Calculated properties

Within DFT (r2SCAN), BaSrCu6O8 (Immm) is found to have an average bond length from Sr to its 8 closest atoms of 2.653 Å.